Simulation summary

Task: estimate the DFT (PBEsol) result for rhombohedral ScAgSSe [R-3m, No. 166].
Answer: volume of the conventional unit cell (hexagonal axes, 24 atoms) 486.7 Å³

Task: estimate the MACE-MPA-0+D3(BJ) (machine-learned potential) result for tetragonal ordered Zr0.5Ti0.5O2 [I-4m2, No. 119].
Answer: cell volume 158.3 Å³ and number of atoms in the cell 12

Task: estimate the TM result for tetragonal Sc2FeTl4Sn2 [I4/mmm, No. 139] (remark: doubtful: the cell isn't fully relaxed).
Answer: unit cell volume 419.0 Å³ and number of atoms in the cell 18

Q: What does DFT (PBEsol) give for orthorhombic ScCoAl [Pnma, No. 62]?
A: The cell volume V (12 atoms) is 182.3 Å³.

Task: estimate the DFT (PBEsol) result for B20 NiSi [P213].
Answer: conventional cell volume 89.69 Å³, number of formula units Z 4 and volume per atom 11.21 Å³

Task: estimate the r2SCAN meta-GGA result for trigonal Zr4TiNbN6 [P3m1, No. 156].
Answer: conventional cell volume 136.8 Å³ and number of formula units Z 1

Q: What does r2SCAN meta-GGA give for cubic ZrTi2N4 [Fd-3m, No. 227]?
A: The unit cell volume is 654.1 Å³ and the number of atoms in the cell is 56.

Q: What does SevenNet-0 (machine-learned potential) give for beta-quartz GeO2?
A: The volume of the unit cell is 150.9 Å³, the number of atoms in the cell is 9 and the volume per atom is 16.76 Å³.

Task: estimate the PET-OMAD-S (machine-learned potential) result for tetragonal MgO [P4_2/mnm, No. 136].
Answer: volume of the conventional unit cell (Z = 4) 99.70 Å³ and volume per atom 12.46 Å³

Task: estimate the r2SCAN meta-GGA result for Zr4CN3 [P2/m].
Answer: unit cell volume (Z = 1) 98.50 Å³

Task: estimate the rVV10 result for L12 La3In [Pm-3m].
Answer: unit-cell volume 133.8 Å³ and number of atoms in the cell 4

Task: estimate the r²SCAN+rVV10 result for Na2AuBi [P41212].
Answer: unit-cell volume 522.2 Å³ and number of formula units Z 4

Q: What does DFT-LDA give for GaBiSe2Te [P3m1]?
A: The cell volume V (Z = 1) is 126.4 Å³.

Q: What does HSE06 hybrid DFT give for orthorhombic ZrRuAl [Cmcm, No. 63]?
A: The cell volume V (12 atoms) is 203.6 Å³.

Q: What does PBEsol+SOC give for hexagonal Mg4As2Se [P-6m2, No. 187]?
A: The cell volume (Z = 1) is 189.6 Å³.

Q: What does DFT (PBEsol) give for Nb4VW3Al4 [P2/m]?
A: The unit cell volume (12 atoms) is 192.3 Å³ and the volume per atom is 16.02 Å³.